Calculated properties

orthorhombic Mg₂Sc₂O₅ (Pbam) by derived from the study of a defect (r2SCAN, against HSE06's band edges), and from the study of self-trapping (r2SCAN, with the carrier's self-interaction removed) -> cost of replacing a hole by a proton -1.25 eV